{"compound": "La₂SbO₂", "space_group": "I4/mmm", "method": "r2SCAN", "hyperbolic spectral bandwidth Δ(ħω) [eV]": 1.65, "mean imaginary part of the interband dielectric function from 800 to 2500 nm": 0.10}
{"compound": "In₃AuBa₃Ge₂", "space_group": "P6̄2m", "method": "r2SCAN", "hyperbolic spectral bandwidth Δ(ħω) [eV]": 0.00, "mean imaginary part of the interband dielectric function from 800 to 2500 nm": 31}